| Compound | Space group | Method | Result |
|---|---|---|---|
| Ba2SrPt4Sn3 | P-4m2, #115 | r2SCAN | Sr NQCC (absolute value) 66.8 MHz; highest Sr NQR frequency 11.1 MHz |
| BaSm2PdO5 | P4/mbm, #127 | r2SCAN | electron effective mass m* 3.40 m₀ |